DFT results

[Boltzmann equation in r²SCAN] ordered Cd₀.₂Zn₀.₈S (space group No. 160), temperature: 300: r2SCAN direction-averaged lattice thermal conductivity κL at 300 K = 10.8 W/m·K, r2SCAN BTE phonon thermal conductivity κph in the direction of poorest heat conduction at 300 K = 8.35 W/m·K, lattice thermal conductivity anisotropy ratio κ_max/κ_min at 300 K (BTE, r2SCAN) = 1.44, average frequency-normalised phonon linewidth at 300 K (Boltzmann transport, r2SCAN) = 1.86 %, ratio of coherence conductivity κc to total lattice thermal conductivity κL at 300 K (BTE with the r2SCAN functional) = 1.37 %
[Boltzmann equation in r²SCAN] RuOsBe₂Ge₂ (space group No. 99), temperature: 300: r2SCAN direction-averaged lattice thermal conductivity κL at 300 K = 20.1 W/m·K, r2SCAN BTE phonon thermal conductivity κph in the direction of poorest heat conduction at 300 K = 14.36 W/m·K, lattice thermal conductivity anisotropy ratio κ_max/κ_min at 300 K (BTE, r2SCAN) = 1.60, average frequency-normalised phonon linewidth at 300 K (Boltzmann transport, r2SCAN) = 0.53 %, ratio of coherence conductivity κc to total lattice thermal conductivity κL at 300 K (BTE with the r2SCAN functional) = 0.42 %